We ran r2SCAN+rVV10 and r2SCAN on S2Se (space group C2) (remark: signs depend on the cell's orientation) and found that its piezoelectric tensor component e34 is -0.08 C m⁻² and its piezoelectric tensor component e36 is 0.00 C m⁻².